compound & space group & functional & result \\
\hline
YbBr2 & Pnnm & r2SCAN+D4 & cell volume V (Z = 2) 186.5 Å³ \\
AgTaTeO6 & P-31c & r2SCAN meta-GGA & unit-cell volume (18 atoms) 247.3 Å³ \\
YPtSi & P-6m2 & r2SCAN meta-GGA & conventional cell volume (Z = 1) 59.88 Å³; volume per atom 19.96 Å³ \\
Ca2CrO4 & Cmce & r2SCAN+U & unit cell volume 324.8 Å³; number of formula units Z 4 \\
Zr2RuPd & P4/mmm & DFT (PBEsol) & conventional cell volume 69.96 Å³; number of formula units Z 1; volume per atom 17.49 Å³ \\
BiSO3F & P21/m & r2SCAN meta-GGA & cell volume (Z = 2) 208.4 Å³ \\
Ca5Ag4Zn & P4/mmm & r2SCAN meta-GGA & unit-cell volume (10 atoms) 248.9 Å³ \\
NbSe & P-6m2 & DFT (PBEsol) & cell volume V (Z = 1) 34.62 Å³ \\
TaSi2 & Fddd & HSE06 hybrid DFT & conventional cell volume (Z = 8) 349.3 Å³ \\
HfZrO4 & Pmmn & PET-OMAD-S (machine-learned potential) & conventional cell volume (12 atoms) 131.7 Å³ \\
Bi2Ge3O9 & P63/m & vdW-DF3-opt2 & cell volume V 420.6 Å³; number of atoms in the cell 28 \\
CdGe2Cl6 & P-3m1 & r2SCAN+rVV10 & unit-cell volume (9 atoms) 225.3 Å³ \\